First-principles data

formula & space group & method & remark & result \\
\hline
Zr$_6$RhSn & Pm$\bar{3}$ & DFT (r2SCAN) & - & cell volume V 168.6 Å³; number of formula units Z 1 \\
IrZnCuGa & F$\bar{4}$3m & HSEsol+SOC & - & cell volume V 211.5 Å³; number of formula units Z 4 \\
Ga2Al2As2PSb & P2 & vdW-DF3-opt2 & - & cell volume V 190.9 Å³; number of atoms in the cell 8 \\
FeIr$_8$ & I4/mmm & DFT (r2SCAN) & - & cell volume V (Z = 2) 252.2 Å³ \\
NiCoSe$_2$ & Pmma & DFT (r2SCAN) & - & cell volume V 127.4 Å³; number of atoms in the cell 8; volume per atom 15.93 Å³ \\
Zn$_2$Cd$_2$SeTe$_3$ & R3m & DFT-PBE & - & cell volume V (hexagonal axes) 749.3 Å³; number of atoms in the cell 24 \\
La$_3$LuAg$_4$O$_4$ & I4mm & r²SCAN+D3(BJ) & - & cell volume V (24 atoms) 478.6 Å³ \\
Y2Al & Pnma & DFT (r2SCAN) & - & cell volume V (12 atoms) 320.8 Å³; volume per atom 26.73 Å³ \\
CuAg3Au3In5 & P3m1 & HSEsol & - & cell volume V 252.7 Å³; number of formula units Z 1 \\
Cu$_2$MnGeS$_4$ & Pmn2$_1$ & MACE-MPA-0 (machine-learned potential) & - & cell volume V (Z = 2) 310.2 Å³ \\
GeSiCSn & Pmm2 & DFT-PBEsol & - & cell volume V 71.36 Å³; number of atoms in the cell 4 \\
CuMoF$_6$ & P$\bar{3}$ & CHGNet 0.3.0 (machine-learned potential) & - & cell volume V 342.3 Å³; number of formula units Z 3; volume per atom 14.26 Å³ \\
TaMo & R$\bar{3}$m & PET-OMat-S (machine-learned potential) & - & cell volume V (hexagonal axes, Z = 12) 405.3 Å³ \\
RbBaUO$_4$ & I4mm & r²SCAN+U & - & cell volume V (14 atoms) 262.6 Å³ \\
Hg$_4$BeSe$_2$Te$_3$ & Imm2 & DFT-PBEsol & - & cell volume V (Z = 2) 587.7 Å³ \\
Cs$_2$CoMn$_2$S$_4$ & C222 & DFT (r2SCAN) & - & cell volume V 457.7 Å³; number of atoms in the cell 18 \\
Sc$_3$Zn$_2$CdGa$_3$O$_{12}$ & Cm & DFT-PBEsol & - & cell volume V 486.2 Å³; number of formula units Z 2 \\
CdZnTe$_2$ & R3m & rev-vdW-DF2 & - & cell volume V (hexagonal axes) 383.9 Å³; number of atoms in the cell 12; volume per atom 31.99 Å³ \\
C$_5$H$_6$ClN$_3$O$_2$ & P$\bar{1}$ & r²SCAN+rVV10 & - & cell volume V 335.6 Å³; number of formula units Z 2; volume per atom 9.870 Å³ \\
CrMn2Ni5 & I4/mmm & DFT-PBEsol & doubtful & cell volume V (16 atoms) 174.3 Å³ \\
In$_2$Ge$_3$N$_4$ & P$\bar{1}$ & DFT (r2SCAN) & - & cell volume V 582.5 Å³; number of formula units Z 4; volume per atom 16.18 Å³ \\
BaNi$_4$O$_8$ & R$\bar{3}$m & r²SCAN+U & - & cell volume V (hexagonal axes) 532.4 Å³; number of formula units Z 3 \\
Co$_2$PtNi$_9$ & P4/mmm & DFT-PBE & - & cell volume V 136.0 Å³; number of atoms in the cell 12; volume per atom 11.33 Å³ \\
Na$_5$Te$_3$ & I4/m & DFT (r2SCAN) & - & cell volume V 904.6 Å³; number of atoms in the cell 32; volume per atom 28.27 Å³ \\